Calculated properties

Task: estimate the r2SCAN shifted to the HSE06 gap result for ThWO₄(TeO₃) [P2₁/c].
Answer: 589 nm refractive index for polarization 6° off the c-axis 2.15, refractive index at 589 nm for light polarized almost perpendicular to the bc plane 2.23 and RI at 589 nm (along b) 2.25

Q: What does r2SCAN+rVV10 shifted to the HSE06 gap give for CaMgCdCl₆ [P-31c]?
A: The ordinary refractive index at 589 nm is 1.78 and the refractive index n in the crystallographic c direction at λ = 589 nm is 1.77.

Q: What does DFT-r2SCAN give for LaBi₂O₄I [P4/mmm]?
A: The 1D u_rms(La) at 0 K is 0.033 Å, the 1D u_rms(Bi) at 0 K is 0.031 Å, the 1D u_rms(O) at 0 K is 0.058 Å and the 1D u_rms(I) at 0 K is 0.046 Å.

Q: What does DD-RSH-CAM give for Li on Sr's site in Sr7Hf(BO3)6 [R-3] (site 18f at 0.04 0.46 0.32) (remark: further charges may be stable)?
A: The (0/−) level relative to the valence band maximum is 2.54 eV and the (0/−) level's depth below the conduction band minimum is 5.75 eV.

Task: estimate the r2SCAN+U result for the neutral point defect V_Ni in Mg₇NiO₈ [P4/mmm] (Ni-rich limit).
Answer: formation energy 3.92 eV

Q: What does r2SCAN+rVV10 give for OsBr₆F₂ [P2₁/c]?
A: The minimum Os–F interatomic distance is 1.89 Å, the minimum Os–Br interatomic distance is 2.48 Å and the smallest bromine–bromine separation d_min is 2.51 Å.

Q: What does r2SCAN+rVV10 give for Rb₂Te₂ [P-62m]?
A: The density ρ is 3.79 g cm⁻³, the ΔE vs. competing phases is 31 meV atom⁻¹ and the cohesion energy is 2.67 eV atom⁻¹.

Q: What does DFT-r2SCAN give for BaMnPuO₆ [P-31c]?
A: The magnetic moment is 0.56 Bohr magnetons per atom.

Task: estimate the r2SCAN+rVV10 result for amorphous Al₀.₇₈Mg₀.₂₂O₁.₃₉ (remark: a learned potential made the glass).
Answer: ⟨Z*⟩ of Al 2.68 e, ⟨Z*⟩ of Mg 2.03 e and ⟨Z*⟩ of O -1.83 e

Q: What does r2SCAN + SOC give for Cs2PdAt2Cl4 [I4/mmm]?
A: The VB spin splitting is 0.00 meV, the linear-in-k valence-band spin-splitting parameter is 0.00 eV Å, the conduction-band spin splitting is 0.00 meV and the CB spin-splitting coefficient α is 0.00 eV Å.

Task: estimate the DFT-r2SCAN result for Y₂ZrAu₆ [C2/m].
Answer: electric field gradient V_zz at Y 2.09 ×10²¹ V/m², EFG asymmetry parameter η at the Y site 0.60, electric field gradient V_zz at Zr -1.30 ×10²¹ V/m², EFG asymmetry parameter η at the Zr site 0.77, absolute value of eQV_zz/h at the zirconium nucleus 5.54 MHz and max. NQR freq. (Zr) 1.52 MHz

Q: What does HSE06+D3(BJ) give for 1T-hafnium diselenide [P-3m1] (uniaxially strained by +2% along [0001], zero transverse strain)?
A: The calculated VBM–CBM gap is 1.16 eV.
Experiment gives unstrained HfSe2 (CdI2 type, P-3m1) a band gap of 1.13 eV (indirect, optical absorption).

Task: estimate the HSEsol result for copper nitride [Pm-3m].
Answer: formation energy 0.17 eV atom⁻¹
When it is measured, the formation enthalpy is 17.8 kcal/mol (298 K).

Task: estimate the r2SCAN shifted to the HSE06 gap + SOC result for uranyl selenate [P2₁/c].
Answer: 589 nm refractive index for polarization 37° off the c-axis 1.85, n(589 nm) at 51° from the a axis 1.85 and RI at 589 nm (along b) 1.89

Q: What does DFT-PBEsol give for ordered ScSe₀.₅S₀.₅ [R-3m]?
A: The electronic density of states near the Fermi level (within about 0.2 eV) is 0.496 states/eV per atom, the average band velocity magnitude at E_F is 4.241 10⁵ m/s, the polycrystalline shear modulus in the Voigt-Reuss-Hill approximation is 50.36 GPa, the aggregate Young's modulus Y (VRH) is 129.0 GPa, the unscreened plasma energy averaged over polarisation directions is 4.041 eV and the in-plane Drude plasma frequency is 4.541 eV.

Q: What does r2SCAN+D3(BJ) give for NbOIBr₂ [C2]?
A: The formation energy is -1.62 eV atom⁻¹.